Simulation summary

r2SCAN+U gives alpha-bismuth ferrite (BiFeO3) a molar heat capacity at constant volume at 50 K of 21.0 J/(mol K), a molar heat capacity at constant volume at 100 K of 47.0 J/(mol K), a molar heat capacity at constant volume at 200 K of 85.0 J/(mol K), a molar heat capacity at constant volume at 298 K of 102.5 J/(mol K), a molar heat capacity at constant volume at 600 K of 118.5 J/(mol K) and a molar heat capacity at constant volume at 1000 K of 122.5 J/(mol K). r2SCAN meta-GGA predicts that orthorhombic In2SnO5 (Cmcm) has a molar heat capacity at constant volume at 50 K of 26.4 J/(mol K), a molar heat capacity at constant volume at 100 K of 69.6 J/(mol K), a molar heat capacity at constant volume at 200 K of 125.6 J/(mol K), a molar heat capacity at constant volume at 298 K of 155.2 J/(mol K), a molar heat capacity at constant volume at 600 K of 185.6 J/(mol K) and a molar heat capacity at constant volume at 1000 K of 194.4 J/(mol K). r2SCAN meta-GGA gives orthorhombic ZnMnInS4 (Imma) a molar heat capacity at constant volume at 50 K of 40.6 J/(mol K), a molar heat capacity at constant volume at 100 K of 95.9 J/(mol K), a molar heat capacity at constant volume at 200 K of 144.9 J/(mol K), a molar heat capacity at constant volume at 298 K of 160.3 J/(mol K), a molar heat capacity at constant volume at 600 K of 170.8 J/(mol K) and a molar heat capacity at constant volume at 1000 K of 172.9 J/(mol K). r2SCAN meta-GGA gives tetragonal Li2CaSiO4 (lithium calcium silicate) (I-42m) a molar heat capacity at constant volume at 50 K of 10.4 J/(mol K), a molar heat capacity at constant volume at 100 K of 43.2 J/(mol K), a molar heat capacity at constant volume at 200 K of 101.6 J/(mol K), a molar heat capacity at constant volume at 298 K of 136.8 J/(mol K), a molar heat capacity at constant volume at 600 K of 178.4 J/(mol K) and a molar heat capacity at constant volume at 1000 K of 191.2 J/(mol K). r2SCAN meta-GGA gives tetragonal ordered Mg0.8Cd0.2S (I-4m2) a molar heat capacity at constant volume at 50 K of 10.0 J/(mol K), a molar heat capacity at constant volume at 100 K of 23.0 J/(mol K), a molar heat capacity at constant volume at 200 K of 38.6 J/(mol K), a molar heat capacity at constant volume at 298 K of 44.2 J/(mol K), a molar heat capacity at constant volume at 600 K of 48.4 J/(mol K) and a molar heat capacity at constant volume at 1000 K of 49.4 J/(mol K). r2SCAN meta-GGA predicts that orthorhombic CuTaS3 (Pnma) has a molar heat capacity at constant volume at 50 K of 27.0 J/(mol K), a molar heat capacity at constant volume at 100 K of 61.0 J/(mol K), a molar heat capacity at constant volume at 200 K of 98.5 J/(mol K), a molar heat capacity at constant volume at 298 K of 111.0 J/(mol K), a molar heat capacity at constant volume at 600 K of 121.0 J/(mol K) and a molar heat capacity at constant volume at 1000 K of 123.5 J/(mol K). r2SCAN+rVV10 predicts that monoclinic BaSr2CaTe4 (P2/m) has a molar heat capacity at constant volume at 50 K of 108.8 J/(mol K), a molar heat capacity at constant volume at 100 K of 167.2 J/(mol K), a molar heat capacity at constant volume at 200 K of 190.4 J/(mol K), a molar heat capacity at constant volume at 298 K of 195.2 J/(mol K), a molar heat capacity at constant volume at 600 K of 198.4 J/(mol K) and a molar heat capacity at constant volume at 1000 K of 199.2 J/(mol K). r2SCAN meta-GGA gives trigonal Ba2H3Br (P-3m1) a molar heat capacity at constant volume at 50 K of 48.0 J/(mol K), a molar heat capacity at constant volume at 100 K of 67.2 J/(mol K), a molar heat capacity at constant volume at 200 K of 85.8 J/(mol K), a molar heat capacity at constant volume at 298 K of 103.2 J/(mol K), a molar heat capacity at constant volume at 600 K of 132.0 J/(mol K) and a molar heat capacity at constant volume at 1000 K of 142.8 J/(mol K). r2SCAN meta-GGA predicts that monoclinic Cu2(AsO4)Cl (P2_1/m) has a molar heat capacity at constant volume at 50 K of 32.0 J/(mol K), a molar heat capacity at constant volume at 100 K of 78.4 J/(mol K), a molar heat capacity at constant volume at 200 K of 130.4 J/(mol K), a molar heat capacity at constant volume at 298 K of 156.0 J/(mol K), a molar heat capacity at constant volume at 600 K of 184.8 J/(mol K) and a molar heat capacity at constant volume at 1000 K of 193.6 J/(mol K). r2SCAN+rVV10 gives BiI2Br (C2/m) a molar heat capacity at constant volume at 50 K of 66.4 J/(mol K), a molar heat capacity at constant volume at 100 K of 88.0 J/(mol K), a molar heat capacity at constant volume at 200 K of 96.4 J/(mol K), a molar heat capacity at constant volume at 298 K of 98.4 J/(mol K), a molar heat capacity at constant volume at 600 K of 99.6 J/(mol K) and a molar heat capacity at constant volume at 1000 K of 99.6 J/(mol K). r2SCAN meta-GGA predicts that tetragonal Ag2InBS4 (I-4) has a molar heat capacity at constant volume at 50 K of 61.6 J/(mol K), a molar heat capacity at constant volume at 100 K of 103.2 J/(mol K), a molar heat capacity at constant volume at 200 K of 152.0 J/(mol K), a molar heat capacity at constant volume at 298 K of 172.8 J/(mol K), a molar heat capacity at constant volume at 600 K of 192.0 J/(mol K) and a molar heat capacity at constant volume at 1000 K of 196.8 J/(mol K). r2SCAN+U predicts that rhombohedral AgFe(CO3)2 (R-3) has a molar heat capacity at constant volume at 50 K of 31 J/(mol K), a molar heat capacity at constant volume at 100 K of 76 J/(mol K), a molar heat capacity at constant volume at 200 K of 128 J/(mol K), a molar heat capacity at constant volume at 298 K of 158 J/(mol K), a molar heat capacity at constant volume at 600 K of 208 J/(mol K) and a molar heat capacity at constant volume at 1000 K of 231 J/(mol K).